| Crystal | Space group | Functional | Remark | Result |
|---|---|---|---|---|
| Sb₂O₃ | C2/m | DFT (r2SCAN) | - | total magnetic moment per formula unit 0.00 μB |
| CsNiCl₃ | P6₃/mmc | r2SCAN+U+rVV10 | - | total spin moment 0.00 μB/formula unit |
| Th₂TlC₂Te₂ | C2/m | DFT (r2SCAN) | - | magnetic moment per formula unit 0.00 μB |
| Co₄Zn | I4/m | HISS | - | net moment per formula unit 6.84 μB |
| Sr₃Pt₂Zn₃ | Cmcm | DFT (r2SCAN) | - | net moment 0.00 μB per formula unit |
| NpCuPO | P4/nmm | OFR2 | other calculations of this phase find no net moment | magnetic moment per formula unit 3.02 μB |
| Bi₂Sc₄N₃ | P-3m1 | DFT (r2SCAN) | - | magnetic moment 0.00 μB/formula unit |
| HfGeO₄ | I4₁/amd | DFT (r2SCAN) | - | magnetic moment per formula unit 0.00 μB |
| SrNi2C2 | Amm2 | DFT (r2SCAN) | - | total spin moment per formula unit 0.00 μB |
| Hf₄C₃ | R-3m | DFT-PBEsol | - | net magnetic moment per formula unit 0.00 μB |
| La₂RhSi₃ | Fmmm | DFT (r2SCAN) | - | net magnetic moment 0.00 μB/formula unit |
| Cr2HgN | Pmmn | DFT-PBEsol | another spin order may be lower | net magnetic moment 2.47 μB/formula unit |
| Na₂Al₂O(BO₃)₂ | P312 | DFT (r2SCAN) | - | net moment 0.00 μB per formula unit |
| Ba5TeS4 | P63/mmc | r2SCAN+rVV10 | - | total spin moment 0.00 μB/formula unit |
| ZrBeSi | P63/mmc | DFT (r2SCAN) | - | total magnetic moment 0.00 μB per formula unit |
| CoZn | P4/mmm | DFT (r2SCAN) | - | net magnetic moment 1.39 μB/formula unit |